Simulation summary

Compound & Space group & Functional & Remark & ΔE relative to the R-3 configuration [meV/atom] \\
\hline
Hf6NO & P3 & AM05 & doubtful: it includes the strain energy of another functional's geometry & 1.779 \\